crystal & symmetry & functional & result \\
\hline
ZrAuIn & #186 & vdW-DF3-opt2 & volume of the unit cell (Z = 2) 124.5 Å³; volume per atom 20.75 Å³ \\
BaIrPtGa$_2$ & #129 & PET-OMat-S (machine-learned potential) & unit-cell volume 212.7 Å³; number of formula units Z 2 \\
IrNiCu$_2$Ag$_3$ & #8 & HSE06 & cell volume V (Z = 2) 202.2 Å³ \\
SMoO6 & P4/n & PET-MAD-S 1.6 (machine-learned potential) & cell volume V 196.5 Å³; number of atoms in the cell 16 \\
ScAl$_2$N$_3$ & #156 & PET-MAD-S 1.6+D3(BJ) (machine-learned potential) & cell volume 69.69 Å³; number of formula units Z 1 \\
LiSm2IrO6 & P21/c & r2SCAN & conventional cell volume 235.2 Å³; number of formula units Z 2; volume per atom 11.76 Å³ \\
W$_2$FeGe$_6$ & #71 & r2SCAN & cell volume (Z = 2) 267.3 Å³ \\
In4SnSb & P4/mmm & PBEsol & conventional cell volume 155.9 Å³; number of atoms in the cell 6; volume per atom 25.98 Å³ \\